Simulation summary

formula, space group, case, method, remark, result, lab value
Ca2WMoO8, #82, -, r2SCAN, -, enthalpy of formation -2.81 eV atom⁻¹, -
Rb2CaTa2O7, #139, -, r2SCAN, -, ΔE_hull 0.0 meV atom⁻¹; cohesion energy 6.23 eV atom⁻¹; calculated density 6.39 g/cm3; formation energy E_f calculated with spin–orbit coupling (SOC) -2.943 eV atom⁻¹, -
Sr4RhPd, #15, -, r2SCAN, -, "root-mean-square Fermi speed ⟨v_F²⟩^(1/2) 4.03 10⁵ m/s; plasma frequency ω_p along a 2.55 eV; b-axis plasma frequency 1.78 eV; ω_p,c 3.03 eV", -
substitutional Se on the Si site at the MoSi2(001)/Si(110) interface, -, areal density 1.59 × 10¹⁴ cm⁻², HSE06, an idealized interface; the same calculation in r2SCAN failed its lab check, "electron barrier change due to interface doping, Φ_Bn(doped) − Φ_Bn(clean) -0.12 eV", -
ZrW2O8, C2/m, -, r²SCAN+rVV10, -, zirconium phonon band centre 216 cm⁻¹; tungsten phonon band centre 202 cm⁻¹; oxygen phonon band centre 456 cm⁻¹, -
tetradymite-type Sb2Te2Se, -, -, revPBE, it relaxed far from the starting structure, enthalpy of formation -0.19 eV atom⁻¹, -
ZrP2Se6, #146, -, r²SCAN+rVV10, -, phonon free energy F_ph(50 K) 35 meV atom⁻¹; phonon free energy F_ph(100 K) 30 meV atom⁻¹; phonon free energy F_ph(200 K) 9 meV atom⁻¹; phonon free energy F_ph(298 K) -22 meV atom⁻¹; phonon free energy F_ph(600 K) -160 meV atom⁻¹; phonon free energy F_ph(1000 K) -401 meV atom⁻¹, -
monoclinic hafnium(IV) oxide, #14, Sc substituting for Hf paired with Li in an interstitial position, HSE06, -, E_b for Fermi energy at mid-gap (positive = bound) 0.54 eV; E_b for neutral defects (positive = bound) 5.42 eV, -
Ca4Ni3Zn, #25, -, r2SCAN, -, nearest-neighbour Ni–Ni distance 2.26 angstrom; d_NN(Ni–Zn) 2.35 angstrom; d_NN(Ca–Ni) 2.84 angstrom; d_NN(Ca–Zn) 3.05 angstrom, -
(O2)Zn2F6, P2/c, -, r²SCAN+rVV10, -, enthalpy of formation -1.52 eV atom⁻¹, -
tetragonal BaTiO3, P4mm, -, r²SCAN+rVV10, -, electron density-of-states effective mass 1.27 m_0; hole DOS mass 3.18 m_0; closest approach in energy of the next band to the lowest conduction band in the vicinity of the CBM 0.29 eV; electron effective mass in the lightest direction 0.48 m_0; effective electron mass m_n* in the direction of largest mass 11.43 m_0; splitting between the spin-up and spin-down conduction band minima 0.00 eV, electron mass = 6.5 m_e (n-type)
KCoCl3, P63/mmc, "(10-10) surface, 17.7 Å film", r2SCAN, doubtful: the reference from which the result counts may be unsound, E_surf 0.02 J/m^2, -
C10H8Br2CdN2, #50, -, r²SCAN+rVV10, -, ΔE_hull 190 meV atom⁻¹; cohesion energy 4.91 eV atom⁻¹; calculated density 2.51 g/cm3, -
ScIr3Si7, #167, -, r2SCAN, -, net magnetization 0.00 μB/atom, -
Pb3Se2I2, #12, -, r²SCAN+rVV10, -, average Bader charge of Pb 0.97 e; average Bader charge of Se -0.92 e; average Bader charge of I -0.53 e, -
SrCaIrGa, R3m, -, r²SCAN+rVV10, -, volume-normalized absorption cross section of a small nanosphere in water (400–700 nm) 25 μm²/μm³; volume-normalized absorption cross section of a small nanosphere in water (700–1350 nm) 13 μm²/μm³, -
a-Si40N40O20, -, "Hf substituting for Si, averaged over sites", HSE06, this method missed its lab check in oxides; a learned potential made the glass; only 3 of 6 sites gave a value, "vertical level position in the gap measured from E_V, charge change 0 to -1 4.56 eV; vertical trap depth below the conduction band edge for q = 0 → -1 -0.01 eV", -
Rb2PtNp3O12, #166, -, HSE06, -, calculated energy gap 2.57 eV, -
Rb3Tl2I5, #12, "Sr substituting for Rb, 4i site at (0.2, 0, 0.8)", r²SCAN+rVV10 with HSE06 band edges, further charges may be stable, zero-phonon line (ZPL) for hole capture at q = 0 3.10 eV; Franck–Condon shift for hole capture at charge 0 0.96 eV; average phonon energy for hole capture in charge state 0 6 meV; lower-bound estimate of the Huang–Rhys parameter S for hole trapping in charge state 0 157.3; classical hole capture barrier (q = 0) 1.20 eV; peak photon energy emitted if hole capture by the 0 charge state is radiative 2.15 eV, -
VCrCo6, #187, -, r2SCAN, -, m(V) -1.33 μ_B; m(Cr) -2.57 μ_B, -
F-43m InAs(110) on I-42d AgInS2(101), -, -, r²SCAN+rVV10 with HSE06 band edges, -, barrier height for holes going from InAs to AgInS2 0.70 eV; barrier height for electrons going from AgInS2 to InAs -0.46 eV, -
NaMnSb, #129, [100] axis strained uniaxially by -1%, MACE-MPA-0 (machine-learned potential), -, largest normal-mode wavenumber at the simulation cell's Brillouin-zone center 181.2 cm⁻¹; strain energy 0.310 meV atom⁻¹; uniaxial stress (tension positive) -0.372 GPa, -
CsHgTe2, Cccm, -, r²SCAN+rVV10, -, average Bader charge of Cs 0.79 e; average Bader charge of Hg 0.03 e; average Bader charge of Te -0.41 e, -
Ba2ZnAl5, Cmcm, -, r2SCAN, -, d_NN(Zn–Al) 2.69 angstrom; nearest-neighbour Al–Al distance 2.72 angstrom; d_NN(Ba–Al) 3.37 angstrom, -